Computed values

crystal & space group & case & functional & remark & result & observed \\
\hline
Mo & - & +3% [001] uniaxial strain, lateral dimensions fixed & PBEsol & - & resistivity ρ at 300 K 6 μΩ-cm & unstrained Mo (Im-3m): resistivity 5 μΩ cm (bulk) \\
ScAlSe2O6F2 & Pm & - & PBEsol & - & formation energy -2.1 eV atom⁻¹ & - \\
tetragonal zirconium vanadium germanide ZrVGe & I4/mmm & - & r2SCAN & - & d(log moment)/d(log volume) 3.97; modulus of hydrostatic compression 132 GPa & - \\
triclinic copper indium aluminum selenide Cu$_4$In$_3$AlSe$_8$ & P1 & 300 K & r2SCAN & - & 50% thermal conductivity accumulation frequency at 100 nm grain size 36 cm⁻¹; 90% thermal conductivity accumulation frequency at 100 nm grain size 73 cm⁻¹ & - \\
tetragonal Y$_2$PN$_2$ & I4/mmm & - & MACE-MPA-0 (machine-learned potential) & - & V/N 18 Å³/atom & - \\
monoclinic CsK$_3$Mg$_2$Pb$_2$ intermetallic & Pm & Tl incorporated on the Pb sublattice (7-fold site), 12.5% Tl doping & PBEsol & - & density of states within about 0.4 eV of the Fermi energy 0.438 states/eV per atom & - \\
monoclinic SbNSe & P2$_1$/c & - & PBEsol+D3(BJ) & doubtful & m$_e$* 0.69 m₀ & - \\
GaAl2P3 & Immm & - & HSE06 & - & lowest optical-branch frequency at the BZ center (negative for an imaginary mode) 40.27 cm⁻¹ & - \\
tetragonal Fe$_5$Co$_4$Pt intermetallic & P4/mmm & +2.4% axial strain in the [001] direction & PBEsol & - & ⟨ε$_⊥$⟩ -0.992 % & - \\
monoclinic cesium rubidium tungsten selenide CsRbWSe$_4$ & P2$_1$/m & - & r2SCAN+rVV10 & - & V/N 35 Å³/atom & - \\
orthorhombic InGa$_4$ intermetallic & Fmmm & - & r2SCAN & - & unscreened plasma energy of the conduction electrons 10.79 eV; minimum unscreened plasma energy over polarizations 10.31 eV; lowest plasmon energy 12.95 eV; localized surface plasmon resonance quality factor −ε$_1$/ε$_2$ at 633 nm 2.4; percentage of solar radiation absorbed by an opaque slab 9 %; luminous transmittance of a 10 nm thick film 9 % & - \\
monoclinic tantalum sulfide TaS$_3$ & P2$_1$/m & - & r2SCAN+rVV10 & - & 44 component of the elastic stiffness tensor in Voigt notation 23.3 GPa; 55 component of the elastic stiffness tensor in Voigt notation 12.2 GPa; 66 component of the elastic stiffness tensor in Voigt notation 53.3 GPa; 15 component of the elastic stiffness tensor in Voigt notation -1.5 GPa; 25 component of the elastic stiffness tensor in Voigt notation -0.5 GPa; 35 component of the elastic stiffness tensor in Voigt notation 0.8 GPa & - \\
Al2CO & R-3m & - & BEEF-vdW & - & formation energy -1.3 eV atom⁻¹ & - \\
P63/mmc Zr3Al3C5(0001) on Cmc21 SrBi2Ta2O9(100) & - & - & r2SCAN+rVV10 & this method failed a lab check: work of separation & work of separation 3.18 J/m2 & - \\
HfZr & C2/m & - & r2SCAN & - & bandgap calculated with spin–orbit coupling (SOC) 0.00 eV & - \\
hexagonal Mg$_3$NiRh$_2$In$_3$ intermetallic & P$\bar{6}$2m & - & r2SCAN & - & 400–700 nm absorption cross section per volume of a sphere in water in the small-particle limit 20 μm²/μm³; 700–1350 nm absorption cross section per volume of a sphere in water in the small-particle limit 4.5 μm²/μm³ & - \\
Ta2VF12 & P-1 & (001) surface, ending in F over F, F and Ta, from the bulk band edges & HSE06 & - & surface electron affinity (EA) 3.6 eV & - \\
tetragonal HfAu$_5$Al intermetallic & P4/mmm & - & r2SCAN & - & density of states within about 0.2 eV of the Fermi energy 0.458 states/eV per atom & - \\
CoNi2IrAl4 & R-3m & - & r2SCAN & - & formation energy -0.7 eV atom⁻¹ & - \\
Sc4NiIr2 & R-3m & - & r2SCAN & - & interband ε$_2$ at 0.5 eV 30; interband ε$_2$ at 0.75 eV 25; interband ε$_2$ at 1 eV 28; interband ε$_2$ at 1.25 eV 22; interband ε$_2$ at 1.5 eV 26; interband ε$_2$ at 2 eV 15 & - \\
orthorhombic strontium platinum iridium nitride Sr$_2$PtIrN$_2$ & Pmmm & - & r2SCAN & - & 11 component of the elastic stiffness tensor in Voigt notation 389 GPa; 12 component of the elastic stiffness tensor in Voigt notation 57.6 GPa; 13 component of the elastic stiffness tensor in Voigt notation 43.6 GPa; 22 component of the elastic stiffness tensor in Voigt notation 313 GPa; 23 component of the elastic stiffness tensor in Voigt notation 56.6 GPa; 33 component of the elastic stiffness tensor in Voigt notation 126 GPa & - \\
trigonal cobalt aluminum germanide Co$_5$Al$_4$Ge$_2$ & P$\bar{3}$m1 & (0001) face, slab: large & the study of adsorption in BEEF-vdW (on RPBE's structures) & - & BEEF-vdW uncertainty in the adsorption energy of COOH 0.25 eV; BEEF-vdW uncertainty in the adsorption energy of HCOO 0.25 eV; BEEF-vdW error estimate for the adsorption energy of COOH relative to that of HCOO 0.22 eV & - \\
monolayer HfS$_3$ stacked on monolayer GeS & - & - & r2SCAN+rVV10 & - & interface binding energy 16.74 meV/Å^2; interface spacing 3.333 Å; interface dipole (ID) -0.066 eV & - \\
beta-Ga$_2$O$_3$ & C2/m & pair made of Li incorporated on the Ga sublattice and Li incorporated on the Ga sublattice & r2SCAN & the host may rearrange around Li_Ga–Li_Ga(+1) & (+/0) CTL above the VBM 0.26 eV & - \\
rhombohedral Sn$_4$GeS$_4$Se & R3m & - & r2SCAN & - & V/N 25 Å³/atom & - \\
ScMgPd4Sn2 & R-3m & - & r2SCAN & - & Sn 5p PDOS per atom integrated over occupied states 3.1; occupied Sn 5p band centre relative to E$_F$ -3.56 eV & - \\
GdCuOSe & P4/nmm & - & PBEsol & - & largest local spin magnetic moment μ$_{spin}$ 6.830 μB & - \\
cubic indium aluminum arsenide In$_3$AlAs$_4$ & P$\bar{4}$3m & native As interstitial, at the chemical potential limit most favorable to the defect & r2SCAN+rVV10 with HSE06 band edges & further charges may be stable & formation energy with the Fermi level at midgap 3.00 eV & - \\
cubic double perovskite Ba$_2$ZnUO$_6$ & - & free holes & r2SCAN with spin–orbit coupling & - & peak thermoelectric power factor per relaxation time at 300 K 21 ×10¹⁰ W/(m K² s); peak thermoelectric power factor per relaxation time at 600 K 45 ×10¹⁰ W/(m K² s); peak thermoelectric power factor per relaxation time at 900 K 54 ×10¹⁰ W/(m K² s) & - \\
CuInSnS$_4$ thiospinel & Imma & - & r2SCAN & - & formation energy relative to the convex hull 0.0 meV atom⁻¹; crystal binding energy relative to isolated atoms 3.65 eV atom⁻¹; calculated density 4.85 g/cm3; E$_{form}$ (SOC) -0.590 eV atom⁻¹ & CuInSnS4 (cubic, Fd-3m): density 4.906 g/cm³ (calculated from X-ray cell) \\
rhombohedral cobalt tin oxide CoSnO$_3$ & R3c & - & r2SCAN+U and PBEsol+U & - & 11 component of the elastic stiffness tensor in Voigt notation 326 GPa; 12 component of the elastic stiffness tensor in Voigt notation 155 GPa; 13 component of the elastic stiffness tensor in Voigt notation 130 GPa; 33 component of the elastic stiffness tensor in Voigt notation 269 GPa; 44 component of the elastic stiffness tensor in Voigt notation 86.1 GPa; 14 component of the elastic stiffness tensor in Voigt notation 0.4 GPa & - \\
monoclinic silver rhodium fluoride AgRhF$_4$ & P2$_1$/c & free holes & HSE06 with spin–orbit coupling & - & peak thermoelectric power factor per relaxation time at 300 K 8.2 ×10¹⁰ W/(m K² s); peak thermoelectric power factor per relaxation time at 600 K 18 ×10¹⁰ W/(m K² s); peak thermoelectric power factor per relaxation time at 900 K 23 ×10¹⁰ W/(m K² s) & - \\